At the DFT-r2SCAN level, Zr4Ir7Ge6 (Im-3m) shows an energy above the hull (EAH) of 0.0 meV per atom, a cohesive energy Ec of 6.48 eV atom⁻¹, an electronic density of states at the Fermi level N(EF) of 0.20 per eV per atom, a bare Sommerfeld coefficient of 8.2 mJ/(mol K²), a density ρ of 13 g cm⁻³ and an E_form (SOC) of -0.821 eV atom⁻¹.